compound; space group; theory; V_zz at the Sr nucleus [×10²¹ V/m²]; η_Q(Sr); magnitude of the Sr quadrupole coupling constant [MHz]; highest Sr NQR frequency [MHz]; V_zz at the La nucleus [×10²¹ V/m²]; η_Q(La)
SrLaGa4 intermetallic; #71; r2SCAN; -2.26; 0.12; 16.7; 2.78; -3.78; 0.08